Computed values

CaFeAl4 in Pmma
functional: r²SCAN
heat of formation: -0.3 eV per atom

LaMg2Al9 in R-3m, #166
functional: r²SCAN
heat of formation: -0.1 eV per atom

C14H16Cu2I2N2S in P-1
functional: r²SCAN+rVV10
heat of formation: -0.1 eV per atom

ordered AuInS1.5Se0.5 in C2, #5
functional: r²SCAN+SOC
heat of formation: -0.4 eV per atom

Pd4Cu2AgH3 in I4mm, #107
functional: r²SCAN+rVV10
heat of formation: -0.1 eV per atom

Y4Hf3Si3O18 in Cm
functional: PBEsol
heat of formation: -3.3 eV per atom

TaRuFe4 in F-43m, #216
functional: RPA@PBEsol
remark: doubtful: it includes the strain energy of another functional's geometry
heat of formation: 0.0 eV per atom

ordered PbSe0.25S0.5Te0.25 in Cmmm, #65
functional: HSE06
heat of formation: -0.5 eV per atom

TmRhAl in Pnma, #62
functional: r²SCAN
heat of formation: -1.0 eV per atom

Sr2Ni3ZnAs4 in P-4m2, #115
functional: r²SCAN
heat of formation: -0.7 eV per atom

Y3FeAl3Sn2 in P-62m, #189
functional: r²SCAN
heat of formation: -0.6 eV per atom

MgNiF4 in I4_1md, #109
functional: r²SCAN+U
heat of formation: -3.1 eV per atom

Rb3ScPu2S6 in C2/m
functional: r²SCAN+rVV10
heat of formation: -2.0 eV per atom

BaTi5O11 in P2_1/c, #14
functional: r²SCAN+U
heat of formation: -3.4 eV per atom

ordered Cs2SrCl2I0.5Br1.5 in Amm2, #38
functional: r²SCAN
heat of formation: -2.4 eV per atom

Ti36B in P-3m1, no spin
functional: r²SCAN
heat of formation: 0.0 eV per atom

Mn2FeCoP2 in Pmc2_1, #26
functional: r²SCAN
heat of formation: -0.6 eV per atom

KNaCuF6 in P312
functional: r²SCAN
heat of formation: -2.1 eV per atom

Ag2NiSn in P4/mmm, #123
functional: r²SCAN
heat of formation: 0.1 eV per atom

La2Al2Ge in Cmcm, #63
functional: MACE-MPA-0 (machine-learned potential)
heat of formation: -0.7 eV per atom

Tl2PbTe2 in R-3m, #166
functional: HSE06+D3
heat of formation: -0.3 eV per atom

Fe3Rh2 in R-3m, #166
functional: r²SCAN
heat of formation: -0.2 eV per atom

NaLiMgS2 in P3m1, #156
functional: PET-MAD-S 1.6 (machine-learned potential)
heat of formation: -1.6 eV per atom

Au7Sn in Fm-3m
functional: PBEsol
heat of formation: 0.0 eV per atom

SrPd2CuGa4 in R-3m, #166
functional: r²SCAN
heat of formation: -0.5 eV per atom

Sr2AuO2Cl in R-3m, #166
functional: r²SCAN
heat of formation: -2.3 eV per atom

PbGeSi3 in R3m, #160
functional: AM05
remark: doubtful: it includes the strain energy of another functional's geometry
heat of formation: 0.2 eV per atom

Sc2TiP3 in P-3m1, #164
functional: PBEsol
heat of formation: -1.4 eV per atom

Zr2InN in Cmcm, #63
functional: r²SCAN
heat of formation: -1.1 eV per atom

Y3PdZn3Si2 in P-62m, #189
functional: PBEsol
heat of formation: -0.7 eV per atom

ordered Cs0.5Rb1.5Cd2OTe2 in P1, #1
functional: r²SCAN
heat of formation: -1.1 eV per atom

TiCrSb in Pnma, #62
functional: r²SCAN
remark: doubtful
heat of formation: -0.3 eV per atom